First-principles data

* SrMg$_{2}$N$_{2}$(0001)/NaI(100): r²SCAN+rVV10 interfacial work of separation 0.30 J m-2, minimum interfacial distance 2.84 angstrom, potential step due to the interface dipole 0.01 eV
* ordered YSc$_{0.5}$Al$_{0.5}$N$_{2}$ (space group I$\bar{4}$, #82), germanium incorporated on the aluminum sublattice, 1 in 4: SCAN (remark: doubtful: the moment doesn't fit the electron count, so bands are partly filled on this k-mesh) net spin magnetisation per cell 0.688 Bohr magnetons, largest atomic spin magnetic moment 0.067 Bohr magnetons
* Sr$_{2}$ZnPBi (space group P2$_{1}$/m, #11): r²SCAN directionally averaged hole effective mass (harmonic mean) 0.122 m0
* CrB-type scandium monosilicide (space group Cmcm, #63): PBEsol lowest optical-branch frequency at the BZ center (negative for an imaginary mode) 187.7 cm^-1